AlB2-type TiB2 in P6/mmm, (10-10) in-plane biaxial strain of +2.4%; r²SCAN; frequency of the lowest Γ-point optical mode (negative values denote imaginary frequencies) 471.8 1/cm